First-principles data

According to HSE06@PBE, B2PSb (R3m) (+2% biaxial strain in the (0001) plane) has a calculated band gap of 1.09 eV.
At the r2SCAN+rVV10 level, MgHSI (#186) shows a formation energy per atom of -0.94 eV atom⁻¹.
According to the RPA on the volume (on PBEsol's orbitals), BeAl<sub>2</sub>S<sub>4</sub> (#121) has a volume in the random-phase approximation of 19.01 Å^3/atom.
According to r²SCAN, Sb<sub>3</sub>AsO<sub>6</sub> (#2) has a net magnetization of 0.00 μ_B/atom.
At the MACE-MPA-0 (machine-learned potential) level, orthorhombic NiGe (Pnma) (-1% biaxial strain in the (001) plane) shows an energy difference ΔE with respect to the unstrained lattice of 1.550 meV/atom and a half-trace of the in-plane stress tensor (compression negative) of -1.833 GPa.
According to r2SCAN+rVV10, AgBiS2 (R-3m) has a formation energy per atom of -0.33 eV atom⁻¹. Experiment gives AgBiS2 (phase not stated) a formation enthalpy of -118.6 kJ/mol (298 K, EMF).
At the PET-MAD-S 1.6+D3(BJ) (machine-learned potential) level, Ba<sub>6</sub>N<sub>2</sub>BiAs (#225) shows a G<sub>H</sub> of 28.08 GPa, a VRH Young's modulus of 69.51 GPa, a highest Gamma-point phonon wavenumber of the calculated cell of 353.4 1/cm, a ν<sub>H</sub> of 0.238, a longitudinal sound speed in the polycrystalline material of 3.708 km/s and a shear sound speed (polycrystalline) of 2.175 km/s.
At the harmonic phonons (r2SCAN+U, with PBEsol+U's Born charges) level, Li<sub>3</sub>CoF<sub>6</sub> (#33) shows a lowest optical phonon frequency at Γ from r2SCAN+U (negative if imaginary) of 74 1/cm, a r2SCAN+U maximum zone-center phonon frequency without the nonanalytic correction of 620 1/cm, a min ω<sub>ph</sub>(q) over cell-doubling q (r2SCAN+U, < 0 if imaginary) of 49 1/cm, a largest imaginary phonon frequency (r2SCAN+U, reported as negative, 0 if none) of 0 1/cm, a phonon ω<sub>max</sub> (r2SCAN+U) of 637 1/cm and a centroid of the r2SCAN+U phonon DOS of 310 1/cm.